Calculated properties

- Mg2CdZnS4 (space group I-42m), electron self-trapping: DFT-r2SCAN (remark: no self-trapped carrier was found) trapping energy 0.00 eV